Computed values

KNbSe2 (space group #160) / r2SCAN+rVV10 / unit cell volume (hexagonal axes, Z = 3): 270.7 Å³
La2CuFeO6 (space group #148) / r2SCAN / unit cell volume (hexagonal axes): 351.6 Å³ / number of atoms in the cell: 30 / volume per atom: 11.72 Å³
W2Nb3C5 (space group P-6m2) / MACE-MPA-0 (machine-learned potential) / unit cell volume (10 atoms): 110.8 Å³ / volume per atom: 11.08 Å³
In6GaP3Sb4 (space group #8) / r2SCAN / unit cell volume: 835.7 Å³ / number of formula units Z: 2
HfTiSnO6 (space group #149) / r2SCAN / unit cell volume: 103.0 Å³ / number of formula units Z: 1
HfPd2Ag3 (space group #123) / r2SCAN / unit cell volume: 201.4 Å³ / number of atoms in the cell: 12 / volume per atom: 16.78 Å³
PtIn (space group #194) / r2SCAN / unit cell volume: 81.32 Å³ / number of formula units Z: 2
Fe2NiGa (space group #123) / r2SCAN / unit cell volume: 47.60 Å³ / number of atoms in the cell: 4
cubic perovskite barium zirconate / PBEsol / unit cell volume: 73.59 Å³ / number of formula units Z: 1
CsBe2(BO3)F2 (CBBF) (space group #155) / HSE06 / unit cell volume (hexagonal axes, Z = 3): 373.1 Å³ / volume per atom: 13.82 Å³
Ge3ZrO8 (space group #65) / PBEsol / unit cell volume: 236.5 Å³ / number of atoms in the cell: 24
CaSn2 (space group #164) / PBEsol / unit cell volume (Z = 1): 87.96 Å³ / volume per atom: 29.32 Å³
cubic lutetium oxide / PW91 / unit cell volume (80 atoms): 1142 Å³
Ga3AlN3As (space group #8) / HISS / unit cell volume (Z = 2): 211.6 Å³
CeMoO4Cl (space group #7) / r2SCAN / unit cell volume: 441.0 Å³ / number of atoms in the cell: 28
KTl(CN)4 (potassium tetracyanothallate(III)) (space group #88) / r2SCAN+rVV10 / unit cell volume: 786.4 Å³ / number of formula units Z: 4 / volume per atom: 19.66 Å³